DFT results

Within DFT (r2SCAN), Ti6Nb5Pd (Immm) is found to have a number of 3d electrons per titanium atom in filled states of 2.8, a centroid of the occupied Ti 3d PDOS (EF = 0) of -1.30 eV, a number of 4d electrons per niobium atom in filled states of 4.5, a centroid of the occupied Nb 4d PDOS (EF = 0) of -1.55 eV, a number of 4d electrons per palladium atom in filled states of 9.1 and a centroid of the occupied Pd 4d PDOS (EF = 0) of -3.93 eV.
Within DFT (r2SCAN), Mg3IrPd2Sn3 (P-62m) is found to have a number of 5p electrons per tin atom in filled states of 3.1 and a centroid of the occupied Sn 5p PDOS (EF = 0) of -3.50 eV.